First-principles data

A neutral Al-site vacancy (v_{Al}) in Al2VO5 (No. 63) was studied in r²SCAN, where its vacancy-induced change in total magnetic moment equals -3 Bohr magnetons. Within r2SCAN+rVV10, a neutral Te vacancy in LiIn4Al3As6Te2 (P-4m2) is found to have a vacancy-induced change in total magnetic moment of 0.00 Bohr magnetons. A neutral Fe-site vacancy (VFe) in FePt2 (No. 141) was studied in r²SCAN, where its vacancy-induced change in total magnetic moment equals -2.82 Bohr magnetons. A neutral Cd-site vacancy (VCd) in SrCd2As2 (No. 164) was studied in r²SCAN, where its vacancy-induced change in total magnetic moment equals 0.00 Bohr magnetons. A neutral Tb-site vacancy (VTb) in Tb2Pt6Ga (No. 12) was studied in r²SCAN (remark: 4f moments left out), where its vacancy-induced change in total magnetic moment equals 0.00 Bohr magnetons. Within r²SCAN, a neutral Pd vacancy in PdIn3 (Cmcm) is found to have a vacancy-induced change in total magnetic moment of 0.00 Bohr magnetons.